First-principles data

r2SCAN meta-GGA predicts that triclinic ZnSnP2O7 [P-1, No. 2] has a B/G ratio of 1.61, a vl of 3.83 km/s, a transverse sound velocity of 2.23 km/s, a Debye velocity of 2.47 km/s, a ΘD of 306 K and a κ_min of 0.79 W m⁻¹ K⁻¹.
r2SCAN+U gives rhombohedral MgMnGa2O6 [R3, No. 146] a B/G ratio of 1.97, a vl of 7.98 km/s, a transverse sound velocity of 4.39 km/s, a Debye velocity of 4.89 km/s, a ΘD of 684 K and a κ_min of 2.1 W m⁻¹ K⁻¹.